With r2SCAN+rVV10, we obtain for triclinic C10H14O4Pt (space group P-1, #2) a volume of the unit cell of 261.1 Å³ and a number of formula units Z of 1.
Calculations on monoclinic Co5Fe2Ni5 (space group C2/m, #12) with PET-OMat-S (machine-learned potential) yield a volume of the unit cell of 262.9 Å³ and a number of atoms in the cell of 24.
Calculations on tetragonal CaY2Zn (space group P4mm, #99) with r²SCAN yield a volume of the unit cell (4 atoms) of 119.2 Å³.
Calculations on trigonal Al2Si2Sr (space group P-3m1, #164) with GGA-PBEsol yield a volume of the unit cell of 110.8 Å³ and a number of formula units Z of 1.
Calculations on orthorhombic CuNbO7Se2 (space group Cmcm, #63) with PBE+D3(BJ) yield a volume of the unit cell of 592.1 Å³, a number of atoms in the cell of 44 and a volume per atom of 13.46 Å³.
With PBE+D3(BJ), we obtain for monoclinic MoS3Se3W2 (space group Cm, #8) a volume of the unit cell of 335.5 Å³, a number of formula units Z of 2 and a volume per atom of 18.64 Å³.
With PET-OMAD-S (machine-learned potential), we obtain for LaCo2Ge2 (space group I4/mmm) a volume of the unit cell (10 atoms) of 165.1 Å³.
Calculations on zincblende CdO with GGA-PBE yield a volume of the unit cell (8 atoms) of 134.7 Å³.
Calculations on Pb2MoWO8 (space group I-4) with GGA-PBE yield a volume of the unit cell of 375.1 Å³ and a number of formula units Z of 2.
Calculations on orthorhombic CuScZn (space group Amm2, #38) with r²SCAN yield a volume of the unit cell of 373.2 Å³ and a number of atoms in the cell of 24.
Calculations on Al5P2As2Sb (space group R3m) with SevenNet-0 (machine-learned potential) yield a volume of the unit cell (hexagonal axes) of 701.7 Å³ and a number of formula units Z of 3.
With GGA-PBEsol, we obtain for tetragonal In2MgPo4 (space group I-42m, #121) a volume of the unit cell of 518.0 Å³ and a number of formula units Z of 2.